ZnGa2Se4 [#111], selenium antisite on the zinc site by r2SCAN with HSE06 band edges => ε(-2/-1) − E_v 1.91 eV, E_c − ε(-2/-1) 0.26 eV
Mg5SeS4 [I4/mmm], Se vacancy by DD-RSH-CAM (remark: further charges may be stable) => ε(+1/+2) − E_v 2.28 eV, E_c − ε(+1/+2) 1.83 eV, ε(0/+1) − E_v 2.61 eV, donor ionization energy (0/+1) 1.50 eV